Simulation summary

r²SCAN+rVV10 predicts that PtNi3Si4 (#11) (remark: doubtful: it includes the strain energy of another functional's geometry) has a formation energy from the elements of -0.53 eV atom⁻¹.